crystal  symmetry  system  method  remark  result
tetragonal MgSc₃Au₂  P4/mmm, no. 123  -  PET-OMat-S (machine-learned potential)  -  shear modulus (Hill average) 26.32 GPa; Young's modulus (Hill average) 70.03 GPa; elastic constant C11 98.80 GPa; elastic constant C12 69.94 GPa; elastic constant C13 60.40 GPa; elastic constant C33 67.21 GPa
tetragonal Ta₈Mn  I4/mmm, no. 139  -  r2SCAN meta-GGA  -  site moments (Mn) 2.91 μB
PdGa2I4Br2Cl2  C2/m  -  r2SCAN+rVV10  -  energy of formation -0.75 eV/atom
YPt5Sn2  Immm  -  r2SCAN meta-GGA  -  absorption of a small sphere in water (400 to 700 nm) 14 μm²/μm³; absorption of a small sphere in water (700 to 1350 nm) 5.1 μm²/μm³
hexagonal Ni₅Cu  P6̄m2, no. 187  -  r2SCAN meta-GGA  -  net moment 0.00 μB/atom
monoclinic Ca(N₂H₄)₂(BH₄)₂  C2/m, no. 12  -  r2SCAN and r2SCAN+rVV10  -  electronic permittivity 2.63; ionic permittivity 2.71; refractive index 1.62; birefringence 0.036; reflectance below the gap 0.056; electronic polarisability 15.1 Å³ per formula unit
hexagonal Rh₂BiTe  P6̄m2, no. 187  -  r2SCAN meta-GGA  -  net moment 0.00 μB/atom
tetragonal K₄TlI₅  I4/m, no. 87  -  r2SCAN+rVV10  -  nearest neighbours (K–I) 3.49 Å; nearest neighbours (Tl–I) 3.50 Å
ErAs(100) on a SrPd₅(101̄0) substrate  -  -  r2SCAN+rVV10  -  work of separation 2.24 J/m²; shortest distance across 2.37 Å; contact potential -1.27 eV
monoclinic NaAgZn₂Br₆  C2/c, no. 15  -  r2SCAN+rVV10  -  electrons per atom (filled shells, Ag 4d) 9.9; band centre from the valence band top (filled shells, Ag 4d) -1.96 eV; electrons per atom (filled shells, Zn 3d) 10; band centre from the valence band top (filled shells, Zn 3d) -6.38 eV; electrons per atom (filled shells, Br 4p) 5.6; band centre from the valence band top (filled shells, Br 4p) -2.37 eV
GaSnO3  P-31m  -  DFT (PBEsol)  -  bulk modulus 101 GPa
orthorhombic NbCoAu  Cmcm, no. 63  -  r2SCAN meta-GGA  With all its spins parallel, the crystal lies 24 meV per spin above this order in r2SCAN, which is far more than in the model. So its spins don't follow the model, and none of these values can be relied on  Curie Weiss temperature 265 K
tetragonal Ti₅Co₄Al  P4/mmm, no. 123  (110) biaxial strain, ε = -3%  r2SCAN meta-GGA  doubtful  net moment 0.45 μB/atom
CaCu2Ge2  I4/mmm  (101) surface, ending in half a plane of Ca over Cu  r2SCAN meta-GGA  -  surface energy 1.13 J/m2
rhombohedral MnZrO₃  R3c, no. 161  (0001) biaxial strain, ε = +1.5%  r2SCAN meta-GGA  -  largest spin moment on one atom 4.484 μB; energy relative to the unstrained cell 4.988 meV/atom; mean in-plane stress, positive in tension 4.504 GPa
WCl5  C2/m  -  r2SCAN+U+rVV10  -  electrons per atom (filled shells, W 5d) 4.2; electrons per atom (filled shells, Cl 3p) 5.3; band centre from the valence band top (filled shells, Cl 3p) -2.78 eV
film of Si₀.₇Ga₀.₃O₁.₈₅ on SiGe  -  -  r2SCAN with hybrid band edges  a learned potential made the glass; this method failed its lab check  electron barrier 2.395 eV; hole barrier 4.782 eV
trigonal Ca₃Mg₂Cu₂As₄  P3̄m1, no. 164  -  HSE06 hybrid DFT  -  volume 21.5 Å³/atom
monoclinic MgRh₂Cu  C2/m, no. 12  -  r2SCAN meta-GGA  -  mean Bader charge (Mg) 1.58 e; mean Bader charge (Rh) -0.72 e; mean Bader charge (Cu) -0.15 e
tetragonal zirconium orthogermanate  I4₁/a, no. 88  (001) plane strained biaxially by -1.5%, remaining dimensions unchanged  GLLB-SC  -  calculated smallest direct gap 7.244 eV
Ba3Al2P4  C2/c  -  r2SCAN+rVV10 shifted to the HSE06 gap  -  calculated onset above band gap 0.33 eV; onset of direct absorption at 10 per μm 2.45 eV; direct absorption at 589 nm 1.1 per μm; efficiency of an ideal solar cell 0.5 μm thick by direct absorption 19.0 %
trigonal YAcUO₆  P3̄1c, no. 163  -  r2SCAN meta-GGA  -  distance to the next valence band 0.15 eV
tetragonal Na₂HgSiO₄  I4̄, no. 82  -  HSE06 hybrid DFT  or more  least vertical distance from the electrons' band to the next, near its edge, in HSE06 3 eV
orthorhombic La₄SbTeSe₂  Imma, no. 74  -  r2SCAN+rVV10  -  interband ε2 (3 eV) 5.7; interband ε2 (5 eV) 8.3